## monoclinic HfO2 in P21/c, monoclinic, (v_Hf + Nb_Hf) complex
hybrid DFT (HSE06) results
remark: the host may rearrange around Nb_Hf–v_Hf(0); Nb_Hf–v_Hf can rearrange into a lower defect; the host may rearrange around v_Hf(0)
binding energy (positive if they attract) (between neutral defects): 2.23 eV

## α-quartz O2Si in P3221, trigonal, (Mg_Si + Ga_Si) complex
PBE0 results
binding energy (positive if they attract) (Ga_Si(-1) + Mg_Si(-1) → Ga_Si–Mg_Si(-2)): -0.18 eV

## 4H-CSi in P63mc, hexagonal, (Sc_Si + F_C) complex
hybrid DFT (HSE06) results
binding energy (positive if they attract) (Fermi level at the valence band's top): 2.35 eV
binding energy (positive if they attract) (Fermi level at mid-gap): 2.00 eV
binding energy (positive if they attract) (Fermi level at the conduction band's bottom): 1.95 eV
binding energy (positive if they attract) (between neutral defects): 4.38 eV

## β-N4Si3, (C_Si + C_N) complex
DFT (r2SCAN) results
binding energy (positive if they attract) (C_N(+1) + C_Si(+1) → C_N–C_Si(+2)): 0.66 eV
binding energy (positive if they attract) (C_N(+1) + C_Si(0) → C_N–C_Si(+1)): 0.95 eV
binding energy (positive if they attract) (C_N(0) + C_Si(0) → C_N–C_Si(0)): 1.14 eV
binding energy (positive if they attract) (C_N(-1) + C_Si(0) → C_N–C_Si(-1)): 1.06 eV
binding energy (positive if they attract) (C_N(-1) + C_Si(-2) → C_N–C_Si(-3)): 0.12 eV

## β-Ga2O3 in C2/m, monoclinic, (v_O + Al_Ga) complex
DFT (r2SCAN) results
binding energy (positive if they attract) (Al_Ga(0) + v_O(0) → Al_Ga–v_O(0)): -0.15 eV